Crystal	Symmetry	Method	Result
Mo3S3Br	#148	r²SCAN	EFG V_zz (Mo) 4.13 ×10²¹ V/m²; asymmetry parameter of the electric field gradient at Mo 0.08; magnitude of the Mo quadrupole coupling constant 2.20 MHz; highest pure quadrupole resonance frequency of molybdenum 0.659 MHz; EFG V_zz (S) -3.85 ×10²¹ V/m²; asymmetry parameter of the electric field gradient at S 0.54
Zr3Mn7Fe2	#166	r²SCAN	EFG V_zz (Fe) -4.74 ×10²¹ V/m²; asymmetry parameter of the electric field gradient at Fe 0.38
HfZr2	P-62m	r²SCAN	EFG V_zz (Hf) 9.72 ×10²¹ V/m²; asymmetry parameter of the electric field gradient at Hf 0.00; magnitude of the Hf quadrupole coupling constant 792 MHz; highest pure quadrupole resonance frequency of hafnium 170 MHz
Rb3GdSi2O7	#194	r²SCAN	EFG V_zz (Gd) 0.41 ×10²¹ V/m²; asymmetry parameter of the electric field gradient at Gd 0.00; magnitude of the Gd quadrupole coupling constant 12.7 MHz; highest pure quadrupole resonance frequency of gadolinium 6.33 MHz; EFG V_zz (Si) 2.71 ×10²¹ V/m²; asymmetry parameter of the electric field gradient at Si 0.00
Sr2CuRhO6	#87	r²SCAN	EFG V_zz (Sr) -5.15 ×10²¹ V/m²; asymmetry parameter of the electric field gradient at Sr 0.00; magnitude of the Sr quadrupole coupling constant 38.0 MHz; highest pure quadrupole resonance frequency of strontium 6.33 MHz; EFG V_zz (Cu) -4.48 ×10²¹ V/m²; asymmetry parameter of the electric field gradient at Cu 0.01
Pd2SnBi	#57	r²SCAN	EFG V_zz (Sn) 5.56 ×10²¹ V/m²; asymmetry parameter of the electric field gradient at Sn 0.55; EFG V_zz (Bi) -7.16 ×10²¹ V/m²; asymmetry parameter of the electric field gradient at Bi 0.84; magnitude of the Bi quadrupole coupling constant 73.1 MHz; highest pure quadrupole resonance frequency of bismuth 11.5 MHz
LaPtAl11	#12	r²SCAN	EFG V_zz (La) -2.52 ×10²¹ V/m²; magnitude of the La quadrupole coupling constant 12.5 MHz; highest pure quadrupole resonance frequency of lanthanum 2.65 MHz
MnPt2Au	#139	r²SCAN	EFG V_zz (Mn) -1.44 ×10²¹ V/m²; asymmetry parameter of the electric field gradient at Mn 0.00; magnitude of the Mn quadrupole coupling constant 11.5 MHz; highest pure quadrupole resonance frequency of manganese 3.44 MHz